| Crystal | Space group | System | Theory | Remark | Result |
|---|---|---|---|---|---|
| Al4 Ba1 La1 | F$\bar{4}$3m, No. 216 | - | r2SCAN | metallic, and in good metals electrons carry most of the heat | ratio of bulk to shear moduli (K/G) 1.41; speed of sound (longitudinal) 4.94 km s⁻¹; transverse speed of sound 2.98 km s⁻¹; average sound velocity 3.30 km s⁻¹; Debye temp. 342 K; minimum lattice thermal conductivity κ$_{min}$ 0.74 W m-1 K-1 |
| Gd3 O12 Sc3 Te1 | R3, No. 146 | - | r2SCAN | - | harmonic mean of the directional hole effective masses 2.410 mₑ; modulus of rigidity (Hill average) 72.97 GPa; isotropic Young's modulus in the Voigt–Reuss–Hill (VRH) scheme 189.1 GPa; highest phonon frequency at q = 0 for the cell used in the calculation 725.2 cm-1; maximum local spin moment 6.895 μ_B; energy relative to the composition-weighted average of Gd$_{6}$TeO$_{12}$ and Sc$_{6}$TeO$_{12}$ in their R$\bar{3}$ forms 25.34 meV per atom |
| Al1 Hf1 Ir1 Pd1 | F$\bar{4}$3m, No. 216 | - | r2SCAN | - | elastic tensor component C$_{11}$ 217 GPa; elastic tensor component C$_{12}$ 192 GPa; elastic tensor component C$_{44}$ 64.4 GPa |
| chalcopyrite ZnSnP$_{2}$ | I$\bar{4}$2d, No. 122 | H in an interstitial position, in the growth environment that most promotes this defect | r2SCAN with HSE06 band edges | - | defect formation enthalpy with the Fermi energy at midgap 1.60 eV |
| Hf1 Mn1 Mo2 | C2, No. 5 | - | r2SCAN | - | ΔE$_{f}$ -0.1 eV per atom |
| Al2 B6 Zn1 | P6/mmm, No. 191 | (0001) slab | r2SCAN+rVV10 | perhaps lowered by a distortion | surface energy σ 1.4 J m⁻² |
| Ga3 Sr3 Zn8 | C2/m, No. 12 | - | r2SCAN | - | mean atoms-in-molecules (AIM) charge on Sr 1.32 e; mean atoms-in-molecules (AIM) charge on Zn -0.28 e; mean atoms-in-molecules (AIM) charge on Ga -0.57 e |
| Au4 Mg1 Sr1 Zn2 | R$\bar{3}$m, No. 166 | - | r2SCAN | - | ΔE$_{f}$ -0.5 eV per atom |
| Nb1 Rb2 S1 Se2 | C2/m, No. 12 | - | r2SCAN+rVV10 | - | cell volume per atom 34 A^3/atom |
| LiCrGe$_{2}$O$_{6}$ pyroxene | - | - | PBE0 | - | computed electronic band gap 5.4 eV |
| wurtzite GaAs | - | Ga-on-As antisite defect, in the growth environment that most promotes this defect | r2SCAN with HSE06 band edges | - | formation energy at the VBM for charge state 0 1.70 eV; formation energy at the VBM for charge state -1 1.85 eV; formation energy at the VBM for charge state -2 2.56 eV |
| O4 Y2 Zn1 | Fd$\bar{3}$m, No. 227 | - | r2SCANh | - | cell volume per atom 14 A^3/atom |
| Cr2 Ru5 V1 | Fmm2, No. 42 | - | r2SCAN | - | plasma energy ħω_p 4.17 eV; rms band velocity at the Fermi level 3.15 ×10⁵ m/s; electrical resistivity times electron MFP 9.86 ×10⁻¹⁶ Ω m²; minimum unscreened plasma frequency 3.63 eV; maximum plasma energy ħω_p 4.52 eV; ρλ product along the best axis 8.51 ×10⁻¹⁶ Ω m² |
| Y2ZrS5 | Pnma | at 300 K | r2SCAN | - | median phonon MFP for thermal transport 32 nm; median v$_{g}$ (heat carriers) 3.1 km s⁻¹; median phonon lifetime (heat-carrying modes) 10 ps |
| H7 K3 Mg2 | I4/mmm, No. 139 | - | r2SCAN | - | conduction-band density-of-states effective mass 1.9 mₑ; effective density of states in the conduction band at 300 K 6.6e+19 cm⁻³; energy offset of the second conduction band from the first 0.60 eV; m$_{h}$* 1.2 mₑ; hole density-of-states effective mass 2.5 mₑ; valence-band effective DOS at 300 K 9.7e+19 cm⁻³ |
| Co4 Mo1 Ni15 | P4/mmm, No. 123 | - | r2SCAN | - | main component V$_{zz}$ of the EFG tensor at Mo 1.49 ×10²¹ V/m²; EFG asymmetry parameter η at the Mo site 0.00; magnitude of C$_{Q}$(Mo) 0.793 MHz; highest nuclear quadrupole resonance frequency of molybdenum 0.238 MHz |